Compound; Symmetry; Case; Method; Remark; Result; experiment
Rh₈Ir; I4/mmm; -; r2SCAN; -; "elastic constant C11 545 GPa; elastic constant C12 130 GPa; elastic constant C13 206 GPa; elastic constant C33 470 GPa; elastic constant C44 207 GPa; elastic constant C66 131 GPa"; -
VMo15; Cmmm; -; r2SCAN; -; "intensity reflection coefficient at 450 nm 59 %; intensity reflection coefficient at 550 nm 58 %; intensity reflection coefficient at 633 nm 61 %; intensity reflection coefficient at 650 nm 61 %"; -
KTlCdGeTe₄; I222; -; r²SCAN+rVV10; -; "elastic constant C44 13.4 GPa; elastic constant C55 13.5 GPa; elastic constant C66 13.1 GPa"; -
La₄TeSeS₂; P2/m; -; r²SCAN+rVV10; -; density of states at the Fermi energy 0.37 per eV per atom; -
Sr2Ni5B4; C2/m; -; r2SCAN; -; volume 12.7 Å³ per atom; -
NbPt₂Zn (100); P4/mmm; outermost layer a half layer of Pt, subsurface NbZn; r2SCAN; -; tensile surface stress τ averaged over in-plane directions 4.1 N/m; -
Co₄Pt (101); I4/m; outermost layer Co, subsurface Co and Pt; r2SCAN; -; γ_surf 2.25 J m⁻²; -
MgBe₂(PO₄)₂; C2/c; gap: HSE06, wavelength: 589, thickness: 500; an independent-particle absorption spectrum (r²SCAN, shifted to HSE06's gap); -; "calculated optical absorption edge minus bandgap 0.60 eV; n(589 nm) 1.57; Δn(589 nm) 0.017"; -
orthorhombic AlGaN₂(010) on cubic TiN(100); -; -; r²SCAN+rVV10; this method missed its lab check; "out-of-plane static permittivity of the film's bulk crystal 8.62; clamped-ion bulk permittivity of the film material in the film thickness direction 4.74"; -
amorphous HfO₂-Al₂O₃ (molar ratio 96.4:3.6); -; -; r²SCAN+rVV10; a learned potential made the glass; "vibrational specific heat (harmonic, T = 500 K) 0.330 J/(g K); vibrational specific heat (harmonic, T = 600 K) 0.341 J/(g K)"; -
Sr₂Mn₃O₈; C2/m; at a temperature of 300 K; r²SCAN+U; -; "cubic force at classical thermal amplitudes (% of harmonic) 14; 100 × τ_4ph⁻¹/τ_total⁻¹ for heat-carrying modes 2; off-diagonal contribution to lattice thermal conductivity in percent 2"; -
SiP₂S₆; R3; -; r²SCAN+rVV10; -; "exfoliation energy normalised by in-plane area 17.4 meV/Å²; energy of exfoliation 57 meV per atom; monolayer ionization potential 6.40 eV; monolayer EA 4.20 eV"; -
columbite-type zinc metavanadate; -; -; r2SCAN; -; "electric field gradient V_zz at Zn 2.16 ×10²¹ V/m²; electric field gradient asymmetry η at the zinc nucleus 0.14; unsigned quadrupole coupling constant (QCC) of Zn 6.37 MHz; highest Zn NQR frequency 1.90 MHz; electric field gradient V_zz at V 4.43 ×10²¹ V/m²; electric field gradient asymmetry η at the vanadium nucleus 0.30"; -
Gd₂UO₆; Immm; -; r2SCAN; -; "hole effective mass along a 1.3 m0; hole effective mass along the b axis 2.1 m0; hole effective mass along c 2.9 m0"; -
CaNb₂F₁₂; C2; p-type carriers; r²SCAN+SOC; The holes are so heavy that they may hop rather than move in bands, which the calculation assumes; "thermopower at 600 K for a doping level of 1e+18 cm⁻³ 943 μV/K; thermopower at 600 K for a doping level of 1e+19 cm⁻³ 745 μV/K; thermopower at 600 K for a doping level of 1e+20 cm⁻³ 547 μV/K; thermopower at 600 K for a doping level of 1e+21 cm⁻³ 350 μV/K"; -
Ag₃SnTe₄; Pmn2₁; -; r²SCAN+rVV10; -; "average Ag Bader charge 0.13 e; average Sn Bader charge 0.78 e; average Te Bader charge -0.29 e"; -
TlMnMoF₆; P3̄1c; -; r²SCAN+U; -; formation energy per atom -2.65 eV/atom; -
Cu₄Mo₅O₁₇; P1̄; -; r2SCAN; -; "D_calc 5.35 g/cm³; energy relative to the most stable decomposition products 1 meV per atom; energy of cohesion 5.26 eV/atom"; -
BaBiBO₄ (barium bismuth oxyborate); P2₁/m; -; r2SCAN; -; volume 14.9 Å³ per atom; -
CaYPd₄Al₂; P6̄m2; -; r2SCAN; -; "C_abs/V of a small sphere in water (400–700 nm) 31 μm²/μm³; C_abs/V of a small sphere in water (700–1350 nm) 5.1 μm²/μm³"; -
Rb2NiF6; Fm-3m; -; r2SCAN; -; "D_calc 3.868 g/cm³; mean nearest-neighbour (NN) spacing 2.052 Å; unit-cell edge length a 8.388 Å; average distance from the Rb site to its 12 nearest neighbors 2.982 Å"; a = 8.45 Å (cubic)
Ba₂LaPd₉; R3̄m; -; r2SCAN; -; "average Ba Bader charge 1.16 e; average La Bader charge 1.71 e; average Pd Bader charge -0.45 e"; -
GeSi₅N₈; F4̄3m; at 4 GPa; r2SCAN; -; "unit-cell edge length a 7.777 Å; D_calc 4.591 g/cm³; mean nearest-neighbour (NN) spacing 1.824 Å; minimum distance from Ge to its nearest neighbors 1.837 Å; maximum first-shell bond length around germanium 1.837 Å; volume strain ε_V -1.261 %"; -
PS₂; P3̄m1; spin-orbit: if heavy; r²SCAN with the coupling to phonons; -; Sommerfeld coefficient γ (r2SCAN, SOC-corrected where applicable) 5.39 mJ/(mol K²); -